[DFT-r2SCAN] Mo2 Nb1 in P-3m1: cell volume (Z = 1) = 50.60 Å³
[MACE-MPA-0 (machine-learned potential)] Cd1 S1 Sn1 Te1 in R3m: cell volume (hexagonal axes) = 325.3 Å³, number of atoms in the cell = 12
[PET-OMat-S (machine-learned potential)] Si3P4 in P63/m: cell volume (14 atoms) = 304.9 Å³, volume per atom = 21.78 Å³
[DFT-r2SCAN] Cu2 Ga2 S1 Se3 in C2: cell volume = 335.6 Å³, number of formula units Z = 2
[revTPSS] Ba1 S3 Sn1 in R-3c: cell volume (hexagonal axes, 30 atoms) = 760.9 Å³, volume per atom = 25.36 Å³
[PET-OMAD-S (machine-learned potential)] luzonite-type Ga3InAs4: cell volume (8 atoms) = 192.6 Å³
[DFT-r2SCAN] Au3 Ge1 Sb1 in C2/m: cell volume (20 atoms) = 432.4 Å³
[DFT (LDA)] Pb1 Sb2 Sn1 in P-6m2: cell volume = 139.4 Å³, number of atoms in the cell = 4
[DFT-PBEsol] Cd3 Se1 Te3 Zn1 in R3m: cell volume (hexagonal axes) = 748.2 Å³, number of formula units Z = 3, volume per atom = 31.18 Å³
[DFT-r2SCAN] Ge2 Th1 in Cmcm: cell volume (Z = 4) = 283.0 Å³
[WC] Cd1 F6 In1 Mo1 in P312: cell volume = 161.0 Å³, number of formula units Z = 1, volume per atom = 17.89 Å³
[DFT-PBEsol] Cu1 O3 Pr1 in R-3c: cell volume (hexagonal axes, Z = 6) = 331.6 Å³, volume per atom = 11.05 Å³
[MACE-MPA-0 (machine-learned potential)] Cl1 K1 N1 Nb1 in P-6m2: cell volume = 133.3 Å³, number of formula units Z = 2, volume per atom = 16.67 Å³
[vdW-DF3-opt2] As2 Hg1 Sn1 in I-42d: cell volume = 465.7 Å³, number of formula units Z = 4
[DFT-PBE] Cd3 Ga2 O6 in R3m: cell volume (hexagonal axes, Z = 3) = 459.8 Å³, volume per atom = 13.93 Å³
[DFT-PBEsol] Rh3 Sb1 Zn2 in P-3m1: cell volume (Z = 1) = 86.53 Å³
[DFT-r2SCAN] Cu7 Sb1 in I4/mmm: cell volume = 206.2 Å³, number of formula units Z = 2
[PET-OMat-S (machine-learned potential)] Cu2 S4 Si1 Sr1 in P-42c: cell volume (Z = 2) = 344.1 Å³
[r2SCAN+U] Ca1 Cu3 Ga2 O12 Sb2 in Pn-3: cell volume = 415.2 Å³, number of atoms in the cell = 40, volume per atom = 10.38 Å³
[DFT-PBE] Al6 C10 Hf3 Zr3 in P3m1: cell volume = 266.8 Å³, number of atoms in the cell = 22, volume per atom = 12.13 Å³
[DFT-r2SCAN] Cu1 S4 W1 in P-1: cell volume = 229.9 Å³, number of formula units Z = 2, volume per atom = 19.16 Å³
[vdW-DF] SnFBr in C2/m: cell volume (12 atoms) = 303.0 Å³
[DFT-PBEsol] Pt2Cu3 in I4/mmm: cell volume = 128.5 Å³, number of atoms in the cell = 10
[OFR2] L10 MnGa: cell volume (Z = 1) = 25.96 Å³